DFT results

[DFT-r2SCAN] tetragonal SnAlAu2Ba [P4/nmm, No. 129]: N(EF) with SOC = 0.49 per eV per atom
[DFT-r2SCAN] monoclinic Ir4BiS8 [C2/m, No. 12]: N(EF) with SOC = 0.05 per eV per atom
[DFT-r2SCAN] cubic Hg4Pt [Im-3m, No. 229]: N(EF) with SOC = 0.21 per eV per atom
[DFT-r2SCAN] TiTaNb14 [Cmmm]: N(EF) with SOC = 1.43 per eV per atom, cohesive energy with SOC = 6.31 eV per atom
[r2SCAN+rVV10] PtRhSe4 [C2/m]: N(EF) with SOC = 0.24 per eV per atom
[DFT-r2SCAN] tetragonal CuPd9Hf2 [P4/mmm, No. 123]: N(EF) with SOC = 0.50 per eV per atom
[DFT-r2SCAN] TaNbCrRu [F-43m]: N(EF) with SOC = 0.30 per eV per atom, cohesive energy with SOC = 6.07 eV per atom
[DFT-r2SCAN] NbPdPt [Pmmm]: N(EF) with SOC = 0.59 per eV per atom
[DFT-r2SCAN] tetragonal Sn2Ru2Mg [P4/mbm, No. 127]: N(EF) with SOC = 0.36 per eV per atom
[DFT-r2SCAN] monoclinic Ir2BaAs2 [C2/c, No. 15]: N(EF) with SOC = 0.29 per eV per atom
[DFT-r2SCAN] monoclinic Ga2AuLa8 [C2/m, No. 12]: N(EF) with SOC = 0.87 per eV per atom
[DFT-r2SCAN] hexagonal AuRhSc [P63/mmc, No. 194]: N(EF) with SOC = 0.51 per eV per atom
[DFT-r2SCAN] monoclinic U2CeLi3S6 [C2/m, No. 12]: N(EF) with SOC = 0.17 per eV per atom
[DFT-r2SCAN] tetragonal GaAu14Mg [P4/mmm, No. 123]: N(EF) with SOC = 0.33 per eV per atom
[DFT-r2SCAN] cubic PtLaCa [F-43m, No. 216]: N(EF) with SOC = 1.33 per eV per atom, cohesive energy with SOC = 4.49 eV per atom
[DFT-r2SCAN] La2NiPt3Zn4 [P-4m2]: N(EF) with SOC = 0.44 per eV per atom, cohesive energy with SOC = 4.09 eV per atom